Simulation summary

## TaNbMo2Al12 (space group Pmmm)
r²SCAN results
unit cell volume (16 atoms): 244.3 Å³

## HfPdNiAl (space group P-3m1)
rSCAN results
unit cell volume: 123.7 Å³
number of atoms in the cell: 8
volume per atom: 15.46 Å³

## Y4Sb2S3 (space group P-43m)
GGA-PBE results
unit cell volume (Z = 1): 305.4 Å³

## CrNiRh (space group Ama2)
r²SCAN results
unit cell volume: 148.7 Å³
number of formula units Z: 4
volume per atom: 12.39 Å³

## Hg2Be4Se3Te3 (space group P3m1)
r²SCAN results
unit cell volume: 285.3 Å³
number of atoms in the cell: 12
volume per atom: 23.78 Å³

## EuBiW2O9 (space group Pnma)
r²SCANh results
unit cell volume (52 atoms): 728.0 Å³

## alpha-arsenic
r²SCAN+rVV10 results
unit cell volume (hexagonal axes, 6 atoms): 131.3 Å³
volume per atom: 21.88 Å³

## KRb2Cu3AsP (space group R3m)
HISS results
unit cell volume (hexagonal axes): 637.1 Å³
number of formula units Z: 3

## Zr3Ge2SiN8 (space group R3m)
SevenNet-0 (machine-learned potential) results
unit cell volume (hexagonal axes, 42 atoms): 494.4 Å³
volume per atom: 11.77 Å³

## Dy2InTe (space group P6_3/mmc)
r²SCAN results
unit cell volume (8 atoms): 237.8 Å³

## BaV8O16 (space group P-1)
HSE results
unit cell volume (25 atoms): 288.8 Å³
volume per atom: 11.55 Å³

## PrNiGe2 (space group Cmcm)
GGA-PBE results
unit cell volume (16 atoms): 307.0 Å³